Calculated properties

DFT-r2SCAN run on TaW7 [P4/mmm], neutral W vacancy, site 4i at 0 0.5 0.25, W-rich finished: defect formation energy without geometry optimisation = 4.17 eV, net moment change = 0.0 μB
DFT-r2SCAN run on rhombohedral Y-Ni-Ru-Ga compound YNi2RuGa4 [R-3m] finished: ε″ (interband, 0.5 eV) = 22, ε″ (interband, 0.75 eV) = 26, ε″ (interband, 1 eV) = 34, ε″ (interband, 1.25 eV) = 26, ε″ (interband, 1.5 eV) = 24, ε″ (interband, 2 eV) = 16
r²SCAN+rVV10 run on amorphous 62.3ZnO-19.8In2O3-18SiO2 (mol%) (remark: a learned potential made the glass) finished: high-frequency relative permittivity (ε∞) = 3.89, static relative permittivity = 13.7
DFT-r2SCAN run on tetragonal Ni-Cu-Al compound Ni4CuAl5 [P4/mmm] finished: electronic density of states at the Fermi level N(EF) = 0.34 per eV per atom
DFT (LDA) run on cubic Rb2NaAsF6 [Fm-3m], neutral missing Na atom (VNa), supercell size: 40 atoms finished: net magnetic moment of the simulation cell (spin only) = 1 μB, maximum spin magnetic moment on a single atom = 0.111 μB
r²SCAN+rVV10 run on orthorhombic Mn5CP2 [Pnma], spin-restricted finished: calculated band gap = 0.0 eV
DFT-r2SCAN run on Mg2AgAu4Sn [R-3m] finished: reflectivity for light of wavelength 450 nm = 78 %, reflectivity for light of wavelength 550 nm = 78 %, reflectivity for light of wavelength 633 nm = 76 %, reflectivity for light of wavelength 650 nm = 76 %
DFT-r2SCAN run on orthorhombic strontium nickel zirconium nitride (SrNiZr2N4) [Cmcm] finished: bulk modulus B0 = 174 GPa
DFT-r2SCAN run on tetragonal Mo-Rh-Al compound MoRh2Al [P4/mmm] finished: cell volume per atom = 14 Å³ per atom
DFT-r2SCAN run on tetragonal Fe-Rh-Pt compound FeRhPt6 [P4/mmm] finished: Fe 3d orbital occupancy per atom = 6.4, occupied Fe 3d band center relative to the Fermi level = -3.99 eV, Rh 4d orbital occupancy per atom = 8.2, occupied Rh 4d band center relative to the Fermi level = -2.52 eV, Pt 5d orbital occupancy per atom = 8.9, occupied Pt 5d band center relative to the Fermi level = -3.63 eV
r²SCAN+rVV10 run on monoclinic rubidium strontium tin bromide (Rb2SrSnBr6) [P21/c] finished: E above hull = 39 meV/atom, atomization energy per atom = 3.37 eV atom⁻¹, theoretical density = 3.89 g/cm3, formation energy with SOC = -1.765 eV atom⁻¹
DFT-HSE06 run on orthorhombic La2Nd2O4Se3 [Amm2] (remark: 4f levels left out) finished: calculated band gap = 2.2 eV
r²SCAN+U run on trigonal copper cobalt chromium oxide (Cu2CoCrO4) [P-3m1] finished: √⟨u²⟩ per Cartesian component for Cu at 298 K = 0.092 Å, √⟨u²⟩ per Cartesian component for Co at 298 K = 0.052 Å, √⟨u²⟩ per Cartesian component for Cr at 298 K = 0.057 Å, √⟨u²⟩ per Cartesian component for O at 298 K = 0.065 Å
DFT-r2SCAN run on α-PbO2-type ZnF2 (011) surface, F-terminated, with Zn beneath finished: displacement of surface fluorine atoms away from the middle of the slab = -0.01 Å
DFT-r2SCAN run on AuGa2 [Fm-3m], (111) surface finished: work function Φ = 4.4 eV
r²SCAN+U run on tetragonal cadmium iron oxide (Cd6FeO8) [I4/mmm] finished: Curie temperature = 12 K, magnetic transition temperature from mean-field theory (MFT) = 17 K, θCW = 17 K, magnon bandwidth = 5.6 meV, spin-wave stiffness constant D = 11 meV Å², exchange stiffness = 0.09 pJ/m